Calculated properties

- tetragonal ZrGeO4 (P-4m2): MACE-MPA-0 (machine-learned potential) unit cell volume (Z = 1) 66.26 Å³
- CoBe3Al2 (P4332): r2SCAN unit cell volume (Z = 4) 247.9 Å³
- orthorhombic ReP3 (Pnma): r2SCAN unit cell volume 248.3 Å³, number of atoms in the cell 16, volume per atom 15.52 Å³
- orthorhombic WCuAl (Imma): PET-OMAD-S (machine-learned potential) unit cell volume (Z = 4) 158.7 Å³, volume per atom 13.23 Å³
- cubic perovskite PbSnO3 (Pm-3m): PBEsol unit cell volume 67.69 Å³, number of atoms in the cell 5, volume per atom 13.54 Å³
- tetragonal Fe2CoNi (I4/mmm): SevenNet-l3i5 (machine-learned potential) unit cell volume (8 atoms) 87.22 Å³
- orthorhombic Hf3Zr13 (Amm2): r2SCAN unit cell volume 745.0 Å³, number of formula units Z 2
- SbICl2 (Pnma): r2SCAN+rVV10 unit cell volume (Z = 4) 526.1 Å³
- orthorhombic CuNiSbS3 (P2_12_12_1): HSE06 unit cell volume 469.4 Å³, number of formula units Z 4, volume per atom 19.56 Å³
- MgCd3Te4 (Pm-3m): LDA unit cell volume 208.7 Å³, number of formula units Z 1
- ZrRuSi (P-62m): r2SCAN unit cell volume 142.8 Å³, number of formula units Z 3, volume per atom 15.87 Å³
- LaB4 (P4/mbm): vdW-DF-cx unit cell volume 221.8 Å³, number of formula units Z 4, volume per atom 11.09 Å³
- trigonal RbScMnCl6 (P312): r2SCAN unit cell volume 271.6 Å³, number of atoms in the cell 9
- monoclinic Li2ZnTiO4 (P2/m): HSE06 unit cell volume (Z = 1) 73.20 Å³, volume per atom 9.150 Å³
- trigonal TlBiSe2 (P-3m1): r2SCAN+rVV10 unit cell volume (4 atoms) 119.3 Å³
- trigonal KAg(CN)2 (P-31c): HSE06 unit cell volume (36 atoms) 873.0 Å³, volume per atom 24.25 Å³